DFT results

| compound | space group | theory | remark | result |
|---|---|---|---|---|
| Na2Pb3Te4 | C2/m | r²SCAN+rVV10 | - | energy above the convex hull 81 meV atom⁻¹; atomization energy per atom 3.01 eV per atom; mass density 5.81 g/cm3; heat of formation with spin-orbit effects included -0.552 eV per atom |
| Cd₂F₈PbZn | P2/m, no. 10 | DFT-r2SCAN | - | r2SCAN band gap without spin-orbit coupling 3.95 eV |
| anti-CdI2-type OTi₂ | P3̄m1, no. 164 | DFT-PBEsol | - | mean atomic volume 11.9 A^3/atom |
| AuMg₅Zn₂ | I4/mcm, no. 140 | DFT-r2SCAN | - | elastic stiffness constant C11 102 GPa; elastic stiffness constant C12 37.4 GPa; elastic stiffness constant C13 45.2 GPa; elastic stiffness constant C33 64.8 GPa; elastic stiffness constant C44 38.9 GPa; elastic stiffness constant C66 38.3 GPa |
| DyS₂ | P4/nmm, no. 129 | DFT-r2SCAN | - | mean Bader basin volume V_Bader of Dy 14.7 Å3; mean Bader basin volume V_Bader of S 22.1 Å3 |
| K₂CoCr₄O₁₄·2H₂O | P1̄, no. 2 | r²SCAN+U | - | elastic stiffness constant C44 14.5 GPa; elastic stiffness constant C55 13.8 GPa; elastic stiffness constant C66 21.2 GPa; elastic stiffness constant C14 3.3 GPa; elastic stiffness constant C15 3.8 GPa; elastic stiffness constant C16 -0.4 GPa |
| AuBa₂ | Cmce, no. 64 | DFT (LDA) | - | DOS within ~0.2 eV of EF 0.846 states/eV per atom |
| PbSn0.75Ti0.25O3/SrZr0.25Sn0.75O3 on PrScO3(001) | - | a dielectric-dependent hybrid + SOC | this method failed a lab check: barrier for electrons | conduction band offset ΔEc (positive if lower in PbSn₀.₇₅Ti₀.₂₅O₃) 0.859 eV |